According to PBEsol, L21 Co$_{2}$FeSi has a volume of the unit cell (Z = 4) of 171.1 Å³.
At the PBEsol level, K$_{3}$NbO$_{2}$SeS (space group Cmm2) shows a unit-cell volume (Z = 4) of 888.9 Å³.